First-principles data

a Ru2IrO6(0001) slab (space group #164) (8.2 Å film) was studied in PBEsol+DMFT, where its electronic heat capacity coefficient γ equals 8.433 mJ/(mol K²).